Calculated properties

* LaPt4Ga2Al intermetallic (space group #166): r²SCAN K_0 142 GPa
* Fe2CuAl3 (space group P4/mmm): GGA-PBEsol K_0 170 GPa
* Ba2YbRuO6 (space group Fm-3m): r²SCAN K_0 151 GPa
* titanium sulfide (Ti2S) (space group #58): r²SCAN K_0 157 GPa
* ordered Mg0.25Cd0.25Zn0.5Se (space group #121): r2SCAN+rVV10 K_0 59 GPa
* sodium calcium scandium chloride (NaCaScCl6) (space group #163): r2SCAN+rVV10 K_0 25 GPa
* GeTe3 (space group P4/mmm): GGA-PBEsol K_0 57 GPa
* BaCuO2 (space group P4/mmm): r²SCAN K_0 112 GPa; vs experimental value: BaCuO2 (Im-3m): bulk modulus = 114 GPa
* SrNi4In (space group F-43m): r²SCAN K_0 113 GPa
* Ca2NiIrZn (space group Imm2): r²SCAN K_0 80 GPa
* BaB4O7 (space group #31): r²SCAN K_0 169 GPa
* Ti4CO5 (space group #5): r²SCAN K_0 213 GPa
* scandium vanadium oxide (Sc3VO) (space group #123): r²SCAN K_0 96 GPa
* Sn3S2SeTe3 (space group #146): rVV10 K_0 29 GPa
* Th6Mn23 intermetallic (space group #225): r²SCAN K_0 68 GPa
* Ba3Pd2Cd2 intermetallic (space group #71): PET-OMat-S (machine-learned potential) K_0 27 GPa
* CuAs2O4 (space group P42/mbc): optB86b-vdW K_0 35 GPa
* LaPd2Zn2 intermetallic (space group #139): MACE-MPA-0 (machine-learned potential) K_0 77 GPa
* barium lanthanum copper selenide (BaLaCuSe3) (space group #62): r2SCAN+rVV10 K_0 46 GPa
* La3Al2 intermetallic (space group #44): r²SCAN K_0 47 GPa
* CdTiPt6 intermetallic (space group #123): PET-OMat-S (machine-learned potential) K_0 201 GPa
* Mg2CuAlS4 (space group I-42m): GGA-PBEsol K_0 71 GPa
* manganese iron silicide (MnFe3Si8) (space group #123): r²SCAN K_0 191 GPa
* Na2MnCl6 (space group R-3): r2SCAN+U+rVV10 K_0 18 GPa